Simulation summary

HSE06 run on CdZnMgGe3As6 (P1, triclinic) finished: volume of the conventional unit cell (Z = 1) = 291.1 Å³, volume per atom = 24.26 Å³
PET-OMat-S (machine-learned potential) run on TlScSe2 (R-3m, rhombohedral) finished: volume of the conventional unit cell (hexagonal axes, Z = 3) = 318.9 Å³
PET-OMat-S (machine-learned potential) run on VTiO4 (Cmmm, orthorhombic) finished: volume of the conventional unit cell (Z = 2) = 126.1 Å³, volume per atom = 10.51 Å³
r²SCAN run on ZnAu3Y4 (P4/mmm, tetragonal) finished: volume of the conventional unit cell = 183.4 Å³, number of atoms in the cell = 8, volume per atom = 22.92 Å³
r²SCAN run on LaZr35 (P-6m2) finished: volume of the conventional unit cell (Z = 1) = 841.7 Å³
r2SCAN+rVV10 run on MoTaLiO6 (P42nm, tetragonal) finished: volume of the conventional unit cell = 198.2 Å³, number of atoms in the cell = 18, volume per atom = 11.01 Å³
MACE-MPA-0 (machine-learned potential) run on B7P4Sb3 (R3m, rhombohedral) finished: volume of the conventional unit cell (hexagonal axes, 42 atoms) = 614.1 Å³
PBEsol run on CuTi3 (Pm-3n, cubic) finished: volume of the conventional unit cell (8 atoms) = 119.8 Å³